Simulation summary

compound	space group	system	method	result
Sc3Ru3GeSi2	P-62m	element: Ge	r2SCAN, harmonic	ratio of the lowest phonon gap's upper edge to its lower (1 if there is no gap) by r2SCAN 1; zero-point energy by r2SCAN 42.2 meV per atom; vibrational entropy at 298 K by r2SCAN 234.9 J/(mol K); mean frequency of Ge's vibrations by r2SCAN 222 cm⁻¹; mean force constant of Ge by r2SCAN 240 N/m; root-mean-square displacement of Ge along one axis at 0 K by r2SCAN 0.036 Å
Ti2NbRh5 intermetallic	Pbam	-	r2SCAN	energy above hull 32 meV/atom; cohesive energy 6.07 eV/atom; states at Fermi level 0.40 per eV per atom; unenhanced Sommerfeld coefficient 7.52 mJ/(mol K²); density 9.87 g/cm³
CaScO(BO3)	Pnma	-	r2SCAN, harmonic	ratio of the lowest phonon gap's upper edge to its lower (1 if there is no gap) by r2SCAN 1.02; zero-point energy by r2SCAN 87.2 meV per atom; vibrational entropy at 298 K by r2SCAN 112.0 J/(mol K)
EuCuSb	P63/mmc	-	r2SCAN	vibrational entropy (50 K) 21.6 J/(mol K); vibrational entropy (100 K) 56.1 J/(mol K); vibrational entropy (200 K) 102.0 J/(mol K); vibrational entropy (298 K) 130.8 J/(mol K); vibrational entropy (600 K) 182.4 J/(mol K); vibrational entropy (1000 K) 220.5 J/(mol K)